[the Boltzmann equation for a metal (r2SCAN, scaled by Ziman's formula, with PBEsol's spin-orbit correction)] TiW7 in P4/mmm, no. 123: phonon-limited resistivity at 77 K by Ziman's formula = 0.71 μΩ cm